Compound & Space group & System & Functional & Result \\
\hline
galena (PbS) & #225 & +3% biaxial (001) strain at constant perpendicular cell length & PBEsol & strain energy 20.81 meV/atom; mean in-plane normal stress in the tension-positive convention 4.032 GPa \\
InGaP2 & P3m1 & +1.5% shear strain between [11-20] and [1-100] & PBEsol & strain energy 0.620 meV/atom; τ$_{shear}$ 0.590 GPa \\
MgCdS2 & P-4m2 & +2% biaxial strain in the (001) plane & PBEsol+D3 & strain energy 2.407 meV/atom; mean in-plane normal stress in the tension-positive convention 0.824 GPa \\
zinc-blende InP & #216 & -0.75% strain applied along the [001] axis & PET-MAD-S 1.6 (machine-learned potential) & strain energy 0.188 meV/atom; tension-positive uniaxial stress -0.343 GPa \\
zinc-blende GaAs & #216 & uniaxial [001] strain of +3%, laterally clamped & PBEsol & strain energy 6.839 meV/atom; tension-positive uniaxial stress 3.180 GPa \\
cubic perovskite TiBaO$_3$ & - & +1.6% biaxial (001) strain at constant perpendicular cell length & revPBE & strain energy 7.375 meV/atom; mean in-plane normal stress in the tension-positive convention 5.289 GPa \\
β-AlCo & - & +2.25% strain applied along the [110] axis & SevenNet-l3i5 (machine-learned potential) & strain energy 4.240 meV/atom; tension-positive uniaxial stress 5.188 GPa \\
NaCl-type SrS & - & -0.75% equibiaxial strain in (001) & SevenNet-0 (machine-learned potential) & strain energy 1.137 meV/atom; mean in-plane normal stress in the tension-positive convention -0.889 GPa \\
Zn$_2$MgO$_3$ & #119 & +1.2% equibiaxial strain in (001) & vdW-DF-C09 & strain energy 0.643 meV/atom; mean in-plane normal stress in the tension-positive convention 0.583 GPa \\
GaBP2 & R3m & +1% biaxial strain in the (0001) plane & PET-MAD-S 1.6+D3(BJ) (machine-learned potential) & strain energy 2.275 meV/atom; mean in-plane normal stress in the tension-positive convention 2.351 GPa \\
rock-salt BaTe & #225 & +2% biaxial (110) strain at constant perpendicular cell length & PET-OMat-S+D3(BJ) (machine-learned potential) & strain energy 7.332 meV/atom; mean in-plane normal stress in the tension-positive convention 1.312 GPa \\
2H-SnS$_2$ & - & -0.5% equibiaxial strain in (0001) & PBE+D3 & strain energy 0.538 meV/atom; mean in-plane normal stress in the tension-positive convention -0.744 GPa \\
α-BeSO$_4$ & - & -1% equibiaxial strain in (001) & SevenNet-l3i5 (machine-learned potential) & strain energy 0.348 meV/atom; mean in-plane normal stress in the tension-positive convention -0.450 GPa \\
gray tin (Sn) & - & -0.8% strain applied along the [110] axis & GFN1-xTB (tight binding) & strain energy 0.413 meV/atom; tension-positive uniaxial stress -0.459 GPa \\
HfSiC$_2$ & #115 & +1% equibiaxial strain in (001) & PET-MAD-S 1.6 (machine-learned potential) & strain energy 1.492 meV/atom; mean in-plane normal stress in the tension-positive convention 1.846 GPa \\
CaF$_2$ & #225 & +1.5% strain applied along the [001] axis & r2SCAN & strain energy 0.702 meV/atom; tension-positive uniaxial stress 2.232 GPa \\
Al & Fm-3m & +0.5% biaxial strain in the (110) plane & MEAM (force field) & strain energy 0.310 meV/atom; mean in-plane normal stress in the tension-positive convention 0.600 GPa \\
antifluorite Li$_2$Se & #225 & +2% equibiaxial strain in (111) & PBEsol & strain energy 3.077 meV/atom; mean in-plane normal stress in the tension-positive convention 1.506 GPa \\
hexagonal diamond Si & P63/mmc & +3% biaxial strain in the (10-10) plane & PBE & strain energy 22.55 meV/atom; mean in-plane normal stress in the tension-positive convention 5.617 GPa \\
antifluorite Mg$_2$Si & - & +1.2% strain applied along the [111] axis & PBE & strain energy 1.020 meV/atom; tension-positive uniaxial stress 1.243 GPa \\
CuAu-ordered Ga$_2$PAs & #115 & +2.25% biaxial (001) strain at constant perpendicular cell length & PET-MAD-S 1.6+D3(BJ) (machine-learned potential) & strain energy 10.44 meV/atom; mean in-plane normal stress in the tension-positive convention 3.351 GPa \\
InBPSb & #160 & +1.5% equibiaxial strain in (0001) & optB88-vdW & strain energy 4.679 meV/atom; mean in-plane normal stress in the tension-positive convention 2.132 GPa \\
zinc-blende BP & F-43m & +1.5% uniaxial strain along [111], other dimensions held & GFN1-xTB (tight binding) & strain energy 3.075 meV/atom; tension-positive uniaxial stress 5.407 GPa \\
Pb$_2$SSe & #123 & -1.2% equibiaxial strain in (110) & PBEsol+SOC & strain energy 4.029 meV/atom; mean in-plane normal stress in the tension-positive convention -2.033 GPa \\